First-principles data

PET-OMAD-S+D3(BJ) (machine-learned potential) run on GaAl3N4 (P3m1, trigonal) finished: volume of the conventional unit cell = 84.06 Å³, number of atoms in the cell = 8, volume per atom = 10.51 Å³